Cs2PdPt2Se4 (space group Fmmm) by PET-OMat-S (machine-learned potential) -> conventional cell volume (36 atoms) 1127 Å³